DFT results

r2SCAN meta-GGA gives PdGa2 in Fm-3m an abs. cross section per particle volume (small sphere in water, 400–700 nm) of 21 μm²/μm³ and an abs. cross section per particle volume (small sphere in water, 700–1350 nm) of 1.7 μm²/μm³.
r2SCAN meta-GGA predicts that La5InAl5 in P-6m2 has an abs. cross section per particle volume (small sphere in water, 400–700 nm) of 14 μm²/μm³ and an abs. cross section per particle volume (small sphere in water, 700–1350 nm) of 4.3 μm²/μm³.
r2SCAN meta-GGA predicts that Sr4Au3Al in Pmm2 has an abs. cross section per particle volume (small sphere in water, 400–700 nm) of 39 μm²/μm³ and an abs. cross section per particle volume (small sphere in water, 700–1350 nm) of 7.3 μm²/μm³.
r2SCAN meta-GGA predicts that Ca2Ir7Al12 in P-6 has an abs. cross section per particle volume (small sphere in water, 400–700 nm) of 18 μm²/μm³ and an abs. cross section per particle volume (small sphere in water, 700–1350 nm) of 5.6 μm²/μm³.
r2SCAN meta-GGA gives Ti8RhCu3 in P4/mmm an abs. cross section per particle volume (small sphere in water, 400–700 nm) of 15 μm²/μm³ and an abs. cross section per particle volume (small sphere in water, 700–1350 nm) of 4.0 μm²/μm³.
r2SCAN meta-GGA predicts that RhPdCuSb in F-43m has an abs. cross section per particle volume (small sphere in water, 400–700 nm) of 22 μm²/μm³ and an abs. cross section per particle volume (small sphere in water, 700–1350 nm) of 8.8 μm²/μm³.
r2SCAN meta-GGA predicts that Rb2Zn3ScF12 in R-3m has an abs. cross section per particle volume (small sphere in water, 400–700 nm) of 3.6 μm²/μm³ and an abs. cross section per particle volume (small sphere in water, 700–1350 nm) of 7.4 μm²/μm³.
r2SCAN meta-GGA predicts that ScHfNi2Al4 in Amm2 has an abs. cross section per particle volume (small sphere in water, 400–700 nm) of 16 μm²/μm³ and an abs. cross section per particle volume (small sphere in water, 700–1350 nm) of 3.9 μm²/μm³.
r2SCAN meta-GGA gives Sr2Rh4Sn3As in P-4m2 an abs. cross section per particle volume (small sphere in water, 400–700 nm) of 27 μm²/μm³ and an abs. cross section per particle volume (small sphere in water, 700–1350 nm) of 5.5 μm²/μm³.
r2SCAN meta-GGA predicts that CaCu9Sn2 in P4/mbm has an abs. cross section per particle volume (small sphere in water, 400–700 nm) of 16 μm²/μm³ and an abs. cross section per particle volume (small sphere in water, 700–1350 nm) of 4.1 μm²/μm³.
r2SCAN meta-GGA predicts that Mg2PtAu in P4/mmm has an abs. cross section per particle volume (small sphere in water, 400–700 nm) of 16 μm²/μm³ and an abs. cross section per particle volume (small sphere in water, 700–1350 nm) of 2.7 μm²/μm³.
r2SCAN meta-GGA predicts that Ir5In3 in Cmmm has an abs. cross section per particle volume (small sphere in water, 400–700 nm) of 15 μm²/μm³ and an abs. cross section per particle volume (small sphere in water, 700–1350 nm) of 3.9 μm²/μm³.
r2SCAN meta-GGA predicts that Pd3InAl in P2_1/m has an abs. cross section per particle volume (small sphere in water, 400–700 nm) of 24 μm²/μm³ and an abs. cross section per particle volume (small sphere in water, 700–1350 nm) of 4.6 μm²/μm³.
r2SCAN meta-GGA gives Sr2Au in Pnma an abs. cross section per particle volume (small sphere in water, 400–700 nm) of 53 μm²/μm³ and an abs. cross section per particle volume (small sphere in water, 700–1350 nm) of 6.8 μm²/μm³.
r2SCAN meta-GGA predicts that TiCoPtIn in F-43m has an abs. cross section per particle volume (small sphere in water, 400–700 nm) of 9.3 μm²/μm³ and an abs. cross section per particle volume (small sphere in water, 700–1350 nm) of 2.9 μm²/μm³.
r2SCAN meta-GGA predicts that CuAuAl in Ama2 has an abs. cross section per particle volume (small sphere in water, 400–700 nm) of 17 μm²/μm³ and an abs. cross section per particle volume (small sphere in water, 700–1350 nm) of 4.9 μm²/μm³.
r2SCAN meta-GGA gives Y4CuSe2S in P2/m an abs. cross section per particle volume (small sphere in water, 400–700 nm) of 26 μm²/μm³ and an abs. cross section per particle volume (small sphere in water, 700–1350 nm) of 11 μm²/μm³.
r2SCAN meta-GGA predicts that LaRhCuGaSn in P4/nmm has an abs. cross section per particle volume (small sphere in water, 400–700 nm) of 24 μm²/μm³ and an abs. cross section per particle volume (small sphere in water, 700–1350 nm) of 5.3 μm²/μm³.
r2SCAN meta-GGA predicts that TaIrZn2 in Pmmn has an abs. cross section per particle volume (small sphere in water, 400–700 nm) of 12 μm²/μm³ and an abs. cross section per particle volume (small sphere in water, 700–1350 nm) of 3.9 μm²/μm³.
r2SCAN meta-GGA predicts that LaRh2Cu2B in Cmm2 has an abs. cross section per particle volume (small sphere in water, 400–700 nm) of 16 μm²/μm³ and an abs. cross section per particle volume (small sphere in water, 700–1350 nm) of 5.3 μm²/μm³.
r2SCAN meta-GGA predicts that La2AgSn2 in P4/mbm has an abs. cross section per particle volume (small sphere in water, 400–700 nm) of 15 μm²/μm³ and an abs. cross section per particle volume (small sphere in water, 700–1350 nm) of 5.9 μm²/μm³.
r2SCAN meta-GGA predicts that TiTa5C3 in C2/m has an abs. cross section per particle volume (small sphere in water, 400–700 nm) of 13 μm²/μm³ and an abs. cross section per particle volume (small sphere in water, 700–1350 nm) of 6.6 μm²/μm³.
r2SCAN meta-GGA predicts that AgZn3 in Cmcm has an abs. cross section per particle volume (small sphere in water, 400–700 nm) of 8.4 μm²/μm³ and an abs. cross section per particle volume (small sphere in water, 700–1350 nm) of 4.0 μm²/μm³.
r2SCAN meta-GGA predicts that BaPt2Zn3 in Cmcm has an abs. cross section per particle volume (small sphere in water, 400–700 nm) of 22 μm²/μm³ and an abs. cross section per particle volume (small sphere in water, 700–1350 nm) of 5.3 μm²/μm³.
r2SCAN meta-GGA gives MnPt4Cu4 in I4/mmm an abs. cross section per particle volume (small sphere in water, 400–700 nm) of 15 μm²/μm³ and an abs. cross section per particle volume (small sphere in water, 700–1350 nm) of 4.4 μm²/μm³.
r2SCAN meta-GGA predicts that Hf3Zr3ZnBi2 in P-62m has an abs. cross section per particle volume (small sphere in water, 400–700 nm) of 14 μm²/μm³ and an abs. cross section per particle volume (small sphere in water, 700–1350 nm) of 4.5 μm²/μm³.
r2SCAN+rVV10 gives La4RuSeS2 in P2/m an abs. cross section per particle volume (small sphere in water, 400–700 nm) of 14 μm²/μm³ and an abs. cross section per particle volume (small sphere in water, 700–1350 nm) of 8.9 μm²/μm³.
r2SCAN meta-GGA predicts that V3W4Mo in P4/mmm has an abs. cross section per particle volume (small sphere in water, 400–700 nm) of 11 μm²/μm³ and an abs. cross section per particle volume (small sphere in water, 700–1350 nm) of 4.2 μm²/μm³.
r2SCAN meta-GGA gives BaAgIn2Sn in Imm2 an abs. cross section per particle volume (small sphere in water, 400–700 nm) of 14 μm²/μm³ and an abs. cross section per particle volume (small sphere in water, 700–1350 nm) of 6.1 μm²/μm³.
r2SCAN meta-GGA gives YScS in P3m1 an abs. cross section per particle volume (small sphere in water, 400–700 nm) of 22 μm²/μm³ and an abs. cross section per particle volume (small sphere in water, 700–1350 nm) of 8.8 μm²/μm³.
r2SCAN meta-GGA predicts that Pd2Al3 in I4/mmm has an abs. cross section per particle volume (small sphere in water, 400–700 nm) of 15 μm²/μm³ and an abs. cross section per particle volume (small sphere in water, 700–1350 nm) of 6.8 μm²/μm³.
r2SCAN meta-GGA gives SrLa2Ag2Al7 in R-3m an abs. cross section per particle volume (small sphere in water, 400–700 nm) of 13 μm²/μm³ and an abs. cross section per particle volume (small sphere in water, 700–1350 nm) of 3.9 μm²/μm³.